DFT results

compound; space group; theory; remark; result
Ni(IO3)2; Pa-3; r2SCAN+U; -; "cell volume 597.2 Å³; number of atoms in the cell 36; volume per atom 16.59 Å³"
Al3 Co1 Cu2; P4/mmm; DFT-PBEsol; -; "cell volume 73.73 Å³; number of atoms in the cell 6"
Mg2 Se1 Te1; P4/mmm; PET-MAD-S 1.6+D3(BJ) (machine-learned potential); -; "cell volume (4 atoms) 91.93 Å³; volume per atom 22.98 Å³"
Ni1 O4 Se1; C2/c; r2SCAN+U; -; "cell volume 333.1 Å³; number of atoms in the cell 24"
Na6Co(SO4)4·4H2O; P-1; r2SCAN+U; -; cell volume (39 atoms) 415.0 Å³
Ir1 Mn3 Rh2 Sn3 Ti3; Imm2; hybrid DFT (HSE06); -; cell volume (24 atoms) 351.8 Å³
N1 Sr2; R-3m; DFT (r2SCAN); -; "cell volume (hexagonal axes) 268.1 Å³; number of atoms in the cell 9"
Cd3TeSe2; C2; bond-order (force field); doubtful: it relaxed to a cell whose proportions differ from the given one's by over 8%; cell volume (24 atoms) 633.5 Å³
B2 La1 Ru3; P6/mmm; MACE-MPA-0 (machine-learned potential); -; "cell volume (Z = 1) 83.83 Å³; volume per atom 13.97 Å³"
MnCoTe; F-43m; TM; -; "cell volume 191.3 Å³; number of atoms in the cell 12"
Al1 O2 Pt1; R-3m; DFT (r2SCAN); -; "cell volume (hexagonal axes, Z = 3) 124.9 Å³; volume per atom 10.41 Å³"
Ca1 Cl2; P4_2/mnm; DFT (LDA); -; cell volume (Z = 2) 160.5 Å³
I3 Tl1; Pnma; hybrid DFT (HSE06); -; cell volume (16 atoms) 692.8 Å³
Al1 In2 N3; P-3m1; DFT (r2SCAN); -; "cell volume 67.13 Å³; number of formula units Z 1"
MnPa2S5; Pbam; DFT (r2SCAN); -; "cell volume 324.8 Å³; number of atoms in the cell 16"
monoclinic ZrO2; P2_1/c; rigid-ion Morse (force field); -; "cell volume (12 atoms) 141.6 Å³; volume per atom 11.80 Å³"